First-principles data

Crystal	Space group	Functional	Formation energy [eV per atom]
monoclinic Nb25S48 (niobium sulfide)	Cm, #8	r2SCAN	-1.2